In₇GaP₂As₆ (Pmm2, #25) | GGA-PBEsol | unit-cell volume (16 atoms): 429.1 Å³
MoAs (P6̄m2, #187) | PET-OMAD-S (machine-learned potential) | unit-cell volume (2 atoms): 31.47 Å³
Ca₂BiInS₅ (Cmc2₁, #36) | HSE06 hybrid DFT | unit-cell volume: 848.6 Å³ | number of formula units Z: 4 | volume per atom: 23.57 Å³
AgSi2P3 (Cmc21) | HSEsol | unit-cell volume (24 atoms): 456.2 Å³ | volume per atom: 19.01 Å³
MgY₃O (Pm3̄m, #221) | N12 | unit-cell volume: 109.4 Å³ | number of atoms in the cell: 5
Rb₃Ge₃Br₂ClI₆ (Cm, #8) | GGA-PBEsol | unit-cell volume: 1105 Å³ | number of formula units Z: 2 | volume per atom: 36.83 Å³
Ba₃Pt₃AlZn₂In₃ (Cm, #8) | SG4 | unit-cell volume (24 atoms): 620.3 Å³ | volume per atom: 25.85 Å³
AlMoCo₄ (F4̄3m, #216) | GGA-PBEsol | unit-cell volume: 276.8 Å³ | number of formula units Z: 4
B₆N₅P (Cm, #8) | r2SCAN meta-GGA | unit-cell volume: 163.6 Å³ | number of formula units Z: 2
Hf₂ZrTiSe₈ (P2, #3) | rev-vdW-DF2 | unit-cell volume (12 atoms): 289.0 Å³
Bi₂O₂Se (I4/mmm, #139) | GGA-PBEsol | unit-cell volume (10 atoms): 181.8 Å³ | volume per atom: 18.18 Å³
InGaB₅Sb₇ (R3m, #160) | GGA-PBEsol | unit-cell volume (hexagonal axes, Z = 3): 896.9 Å³
HfTiSi₂O₈ (I4̄m2, #119) | r2SCAN meta-GGA | unit-cell volume: 246.2 Å³ | number of formula units Z: 2
LaY₄ (Cmmm, #65) | r²SCAN+D3(BJ)-ATM | unit-cell volume (10 atoms): 335.1 Å³
tetragonal TlInTe₂ | BLYP | unit-cell volume (Z = 4): 633.9 Å³ | volume per atom: 39.62 Å³
AgGa₄AlS₈ (P4̄2m, #111) | HSE06 hybrid DFT | unit-cell volume (14 atoms): 309.7 Å³ | volume per atom: 22.12 Å³